Within PBEsol, the point defect V_Cr^{0} (site 1 of 2) in Cr4 Se8 Sn1 [R-3m, No. 166] (supercell size: 26 atoms) is found to have an average displacement of first-nearest-neighbor atoms away from the defect site of -0.059 Å and a largest displacement magnitude among host-lattice atoms of 0.362 Å. Within r2SCAN+U, Ag3 Cl7 Np1 [Cm, No. 8] is found to have an energy above the hull (EAH) of 46 meV per atom and a density of 4.24 g/cc. Within GW (G0W0 from r2SCAN), Mg2 Se1 Te1 [R3m, No. 160] is found to have a calculated band-gap energy of 3.54 eV. Interstitial C in amorphous SrTiO3 (mean over sites) was studied in HSE06 (remark: this method missed its lab check; a learned potential made the glass; often inside a band), where its ε_vert(+3→+4) − E_VBM equals -0.08 eV, its E_CBM − ε_vert(+3→+4) equals 4.93 eV, its ε_vert(+2→+3) − E_VBM equals -0.16 eV and its E_CBM − ε_vert(+2→+3) equals 4.96 eV. BaSr2Au4 [Immm] was studied in r²SCAN, where its density of states at the Fermi energy including spin-orbit interaction equals 0.43 per eV per atom. The point defect Zr_Si in β-silicon nitride was studied in HSE06 (remark: some electrons of Zr_Si(-2) may be the host's own), where its total magnetization for charge state q = -2 equals 0 μ_B. Ag1 In12 La3 [P4/mmm, No. 123] was studied in r²SCAN, where its mean atomic volume equals 26.1 Å³/atom. Within r²SCAN, Ag1 O6 Sb1 Sr3 [R-3c, No. 167] is found to have a valence-band hole effective mass within the ab plane of 7.9 m0 and a c-axis hole effective mass of 2.5 m0.